First-principles data

r²SCAN run on SnNi3 (space group I4/mmm) finished: volume of the unit cell = 201.7 Å³, number of formula units Z = 4
HSE06+D3(BJ) run on V2MoTe6 (space group C2/m) finished: volume of the unit cell = 406.1 Å³, number of formula units Z = 2
r²SCAN run on Pd2PtSn4 (space group #12) finished: volume of the unit cell = 297.9 Å³, number of atoms in the cell = 14
r2SCAN+U run on Ca2Fe7O11 (space group #12) finished: volume of the unit cell = 426.8 Å³, number of formula units Z = 2
r²SCAN run on Ca2MnRuO6 (space group #14) finished: volume of the unit cell (20 atoms) = 218.4 Å³
OFR2 run on CaYCuAg (space group #216) finished: volume of the unit cell (Z = 4) = 352.1 Å³
r²SCAN run on LiSiON (space group #29) finished: volume of the unit cell (Z = 4) = 156.3 Å³, volume per atom = 9.770 Å³
r2SCAN+rVV10 run on ZnAlSn2As4 (space group #121) finished: volume of the unit cell = 413.8 Å³, number of formula units Z = 2